Simulation summary

We ran SevenNet-l3i5 (machine-learned potential) on CaLuZn (I4mm) (remark: without LO-TO splitting) and found that its maximum zone-center phonon frequency (no LO-TO splitting) is 138 cm-1.
When VFe$_4$Pd (F$\bar{4}$3m) (using the NbFe$_4$Pd cell parameters) is calculated with r2SCAN meta-GGA (remark: doubtful; without LO-TO splitting), the maximum zone-center phonon frequency (no LO-TO splitting) is 428 cm-1.
When Hg$_2$Mg$_4$SeTe$_5$ (P3m1) is calculated with PET-OMAD-S+D3(BJ) (machine-learned potential) (remark: without LO-TO splitting), the maximum zone-center phonon frequency (no LO-TO splitting) is 302 cm-1.
We ran BLYP on SrMgLa2 (Fm-3m) (remark: without LO-TO splitting) and found that its maximum zone-center phonon frequency (no LO-TO splitting) is 135 cm-1.
We ran r²SCAN+rVV10 on BaZn$_2$Sb$_2$ (Pnma) (remark: without LO-TO splitting) and found that its maximum zone-center phonon frequency (no LO-TO splitting) is 200 cm-1.
We ran HISS on Ta$_6$FeSb$_2$ (P$\bar{6}$2m) (remark: without LO-TO splitting) and found that its maximum zone-center phonon frequency (no LO-TO splitting) is 268 cm-1.
We ran optB88-vdW on TiAuIn$_2$ (P4/mmm) (remark: without LO-TO splitting) and found that its maximum zone-center phonon frequency (no LO-TO splitting) is 206 cm-1.
When SrMgAu2Al2 (P-3m1) is calculated with SevenNet-0 (machine-learned potential) (remark: without LO-TO splitting), the maximum zone-center phonon frequency (no LO-TO splitting) is 266 cm-1.
We ran r2SCAN meta-GGA on GdYScSbO7 (Imma) (remark: without LO-TO splitting) and found that its maximum zone-center phonon frequency (no LO-TO splitting) is 804 cm-1.
We ran r2SCAN meta-GGA on TiNi$_7$ (P$\bar{6}$m2) (remark: doubtful; without LO-TO splitting) and found that its maximum zone-center phonon frequency (no LO-TO splitting) is 292 cm-1.
We ran vdW-DF-cx on Mg3BN3 (P4/mmm) (-1.5% biaxial strain in the (001) plane) (remark: without LO-TO splitting) and found that its maximum zone-center phonon frequency (no LO-TO splitting) is 1734 cm-1.
When DySBr (Pmmn) is calculated with r²SCAN+rVV10 (remark: without LO-TO splitting), the maximum zone-center phonon frequency (no LO-TO splitting) is 311 cm-1.